Computed values

BaCa3Sr4Cd8 [R3m]
functional: PET-OMat-S (machine-learned potential)
cell volume (hexagonal axes, 48 atoms): 1743 Å³

hexagonal Y₅Bi₃ [P6₃/mcm, No. 193]
functional: PET-OMAD-S (machine-learned potential)
unit-cell volume: 449.1 Å³
number of formula units Z: 2